Calculated properties

Task: estimate the hybrid DFT (HSE06) result for cobalt palladium arsenide (CoPdAs₆) in C2/m, no. 12.
Answer: largest magnitude of the magnetisation integrated over one Co-centred atomic sphere 0.93 Bohr magnetons and largest magnitude of the magnetisation integrated over one Pd-centred atomic sphere 0.13 Bohr magnetons